DFT results

Q: What does r2SCAN+U give for Na5Fe2Au3O10 (C2/m)?
A: The density is 6.14 g cm⁻³ and the decomposition energy (negative if stable) is 79 meV/atom.

In the lab, MgSiN2 (Pna21) shows a density of 3140 kg/m³, or 3.14 g/cm³ (ceramic, 300 K).
Task: estimate the DFT-r2SCAN result for chalcopyrite MgSiN₂ (I4̄2d).
Answer: density 3.16 g cm⁻³ and energy of cohesion 5.33 eV/atom